chalcopyrite CuBSe2 (I-42d)
functional: PBE0
cell volume (Z = 4): 271.3 Å³

hexagonal PdCaP (P63/mmc)
functional: r²SCAN+SOC
cell volume (6 atoms): 119.3 Å³